Compound  Symmetry  Theory  Result
La3Ni2Si2N3  I4/mmm  r2SCAN meta-GGA  absorption of a small sphere in water (400 to 700 nm) 12 μm²/μm³; absorption of a small sphere in water (700 to 1350 nm) 14 μm²/μm³
BaLaV2O6  P42/mmc  r2SCAN+U  calculated band gap 0.49 eV